Computed values

Task: estimate the r2SCAN+rVV10 result for AlO(OH) (aluminum oxyhydroxide) (Pmn21).
Answer: polar well depth 12.9 meV atom⁻¹ and polarization switching barrier 12.9 meV atom⁻¹

Task: estimate the r2SCAN+U, an upper bound result for Cs2NiN4O12 (P-1).
Answer: polar well depth 0.0 meV atom⁻¹ and polarization switching barrier 0.0 meV atom⁻¹

Q: What does r2SCAN, an upper bound give for K2GeCl4F2 (C2/m)?
A: The polar well depth is 0.0 meV atom⁻¹ and the polarization switching barrier is 0.0 meV atom⁻¹.

Task: estimate the r2SCAN+U result for Ti2FeLiO6 (R3).
Answer: polar well depth 42.4 meV atom⁻¹ and polarization switching barrier 85.0 meV atom⁻¹